- KLiCoO3 [Cmcm]: r²SCAN+U E_above_hull 66 meV atom⁻¹, mass density 3.60 g/cm^3
- SrCuTeO6 [P-31c]: BEEF-vdW (remark: doubtful: the cells may be in different spin or electronic states, so their differences needn't come from the stated change) density of states within about 0.4 eV of the Fermi energy 0.524 states/eV per atom, relative energy E_rel (reference: P312 ordering) 4.236 meV atom⁻¹
- Y3In5S12 [P21/m]: r²SCAN formation enthalpy -1.37 eV/atom
- BeNa2GeS4 [I-4]: HSE06+BSE lowest direct exciton binding energy 0.766 eV, lowest bright exciton energy 3.796 eV, onset energy of strong light absorption (abs. coeff. 10/μm) 3.659 eV, R(589 nm) 15.97 %, refractive index at a wavelength of 589 nm 2.331
- SnI2Br2 [C2/c], (110) surface: r²SCAN+rVV10 surface formation energy 0.12 J/m2
- Ca2Ag2Au3 [C2/m]: r²SCAN calculated electronic band gap 0.00 eV
- Na2AcScTe4 [P2/m]: r²SCAN+rVV10 electron effective mass along b 0.45 m₀, electron effective mass at 11° from the normal to the bc plane 0.72 m₀, electron effective mass at 11° from the c axis 1.6 m₀
- CeNiV2O8 [P-3m1]: HSE06 calculated electronic band gap 3.08 eV
- Ca2Ni12P7 [P-6]: r²SCAN bare intraband plasma frequency ħω_p 2.50 eV, minimum unscreened plasma energy over polarizations 1.83 eV, LSPR quality factor −ε′/ε″ (λ = 633 nm) 0.16, fraction of incident sunlight absorbed by an opaque specimen 44 %, T_vis of a 10 nm film 33 %, mean interband ε″ (800–2500 nm) 38
- Ba3Bi2MnO9 [P-3m1]: r²SCAN+U electric field gradient V_zz at Bi -2.60 ×10²¹ V/m², bismuth electric field gradient (EFG) asymmetry parameter 0.68, Bi quadrupolar coupling magnitude 26.5 MHz, highest Bi NQR frequency 4.26 MHz, electric field gradient V_zz at Mn -1.33 ×10²¹ V/m², manganese electric field gradient (EFG) asymmetry parameter 0.31
- MnPtPaO6 [C2/c], evaluated at temperature T = 600 K: r²SCAN frequency ω at which the normalized cumulative κ_L of 100 nm grains reaches 50% 68 cm^-1, frequency ω at which the normalized cumulative κ_L of 100 nm grains reaches 90% 303 cm^-1
- ordered Ga0.2Al0.8Sb [I-4m2]: PBEsol (remark: doubtful) orientationally averaged electronic relative permittivity ε_r,∞ 13.27, mean long-wavelength refractive index 3.643
- Cd2ZrF8·6H2O [C2/c]: r²SCAN+rVV10 root-mean-square displacement of Cd along one axis at 0 K 0.042 angstrom, root-mean-square displacement of Zr along one axis at 0 K 0.036 angstrom, root-mean-square displacement of O along one axis at 0 K 0.070 angstrom, root-mean-square displacement of H along one axis at 0 K 0.136 angstrom, root-mean-square displacement of F along one axis at 0 K 0.067 angstrom
- Sr3Pt2Ge2 [Immm]: r²SCAN optical absorption per unit volume of a small spherical particle in water between 400 and 700 nm 22 μm²/μm³, optical absorption per unit volume of a small spherical particle in water between 700 and 1350 nm 5.9 μm²/μm³
- Ga7BN8 [Cm], Be on B's site, in the growth that favours it most: r²SCAN with HSE06 band edges defect formation energy with E_F halfway between the VBM and CBM -1.07 eV
- TiFeNi2 [P4/mmm]: r²SCAN magnetic moment per atom 0.47 Bohr magnetons per atom
- YSc2Pt [Immm]: r²SCAN optical absorption per unit volume of a small spherical particle in water between 400 and 700 nm 25 μm²/μm³, optical absorption per unit volume of a small spherical particle in water between 700 and 1350 nm 6.9 μm²/μm³
- rutile IrO2(101)/α2-Ti3Al(10-10) stack: r²SCAN+rVV10 work of separation 6.36 J/m2, shortest film–substrate distance 1.93 angstrom, ΔΦ (IrO2 relative to Ti3Al) 1.83 eV
- Rb2CdF4 [I4/mmm], +1.6% biaxial strain in the (001) plane, other dimensions held: r²SCAN calculated E_g^dir 5.543 eV
- KBa2NpO5 [Immm]: HSE06 calculated electronic band gap 2.99 eV
- La2Co5Si4 [Fmmm]: r²SCAN average atomic basin volume of lanthanum from Bader analysis 20.7 Å³, average atomic basin volume of cobalt from Bader analysis 14.5 Å³, average atomic basin volume of silicon from Bader analysis 14.6 Å³
- W5ReC6 [P-62m]: r²SCAN volume per atom 10.3 Å³/atom
- WO3 [P-421m], biaxially strained by -1.5% in the (100) plane: PET-OMat-S (machine-learned potential) (remark: doubtful) lowest Γ-point phonon frequency excluding acoustic modes (imaginary reported as negative) 37.99 cm^-1
- Eu2CdP2 [Cmc21]: r²SCAN+rVV10 formation enthalpy -1.13 eV/atom
- ZnC [P63/mmc]: HSE06 calculated electronic band gap 0.00 eV
- Rb4GaBr5 [I4]: r²SCAN+rVV10 conduction-band effective mass 0.71 m₀
- SnGe4Si7 [Cm], -2% biaxial strain in the (010) plane: PET-OMat-S (machine-learned potential) volume per atom 21.9 Å³/atom
- Cd5Be3S7Te [Cm], -3% strain applied along the [010] axis: PBEsol volume per atom 20.9 Å³/atom
- antiperovskite Gd3AlC, biaxially strained by -3.6% in the (001) plane: LDA magnetic moment per atom 4.23 Bohr magnetons per atom
- Y3ScGe2C [Immm]: r²SCAN bulk resistivity times mean free path along the axis where the product is largest 174 ×10⁻¹⁶ Ω m²
- (10-12) Ta2CP surface [P63/mmc]: r²SCAN surface formation energy 2.22 J/m2
- ScPdPt2 [P4/mmm]: r²SCAN Pd quadrupolar coupling magnitude 83.1 MHz, highest Pd NQR frequency 24.9 MHz